According to r²SCAN, rhombohedral AlCu₂Ba (No. 166) (+0.75% uniaxial strain parallel to [0001]) has a minimum optical phonon frequency ω_min at the Γ point (imaginary modes negative) of 53.63 1/cm.